Simulation summary

When Ba2O5Te in C2 is calculated with r2SCAN meta-GGA (remark: signs depend on the cell's orientation), the electro-optic coefficient r22 is 0.91 pm/V, the electro-optic coefficient r63 is -0.77 pm/V, the electro-optic coefficient r52 is -0.68 pm/V, the electro-optic coefficient r41 is -0.53 pm/V, the electro-optic coefficient r32 is -0.40 pm/V and the electro-optic coefficient r43 is -0.40 pm/V.
We ran r2SCAN+rVV10 on C7H7CuINO2 in P2_1/c and found that its electron effective mass is 3.90 m_0.